optB88-vdW gives SrGeCl₄ in P4/nmm a cell volume (12 atoms) of 307.4 Å³. r²SCAN gives In3BP2As2 in Amm2 a cell volume of 371.2 Å³ and a number of formula units Z of 2. PBEsol gives AlMoTi₂ in Fm-3m a cell volume of 248.4 Å³ and a number of atoms in the cell of 16. r²SCAN gives B2 AgSc a cell volume of 39.92 Å³ and a number of formula units Z of 1. r²SCAN predicts that HfGeO₄ in I-4 has a cell volume of 1246 Å³ and a number of atoms in the cell of 120. r2SCAN+D3(BJ) predicts that C₂H₆Mg in P2₁/c has a cell volume of 149.0 Å³ and a number of atoms in the cell of 18. r²SCAN gives CaRh4In in F-43m a cell volume of 405.4 Å³, a number of formula units Z of 4 and a volume per atom of 16.89 Å³. r²SCAN gives AuCu₆Si in Amm2 a cell volume (Z = 2) of 198.2 Å³ and a volume per atom of 12.39 Å³. PBEsol gives In₂AsP in P-4m2 a cell volume of 106.5 Å³ and a number of formula units Z of 1. PBEsol predicts that CuRb₂Cl₂Br₂ in Cmce has a cell volume (Z = 4) of 822.4 Å³ and a volume per atom of 29.37 Å³. r²SCAN predicts that SnRh₃La₃ in Cmcm has a cell volume (Z = 4) of 659.4 Å³. rMS-RPBEl predicts that In2CdGeSe4 in I-42m has a cell volume (16 atoms) of 454.5 Å³. r2SCAN+rVV10 predicts that AuY₄Te₃ in Cmmm has a cell volume (Z = 2) of 455.4 Å³. r²SCAN predicts that Pd₃MnTi₄ in P4/mmm has a cell volume (Z = 1) of 119.6 Å³. PBEsol gives Pt₂Ni₃Co₅ in Amm2 a cell volume (20 atoms) of 230.4 Å³ and a volume per atom of 11.52 Å³. PBEsol predicts that Ga₂CdZn₂La₂ in C2/m has a cell volume of 303.0 Å³ and a number of formula units Z of 2.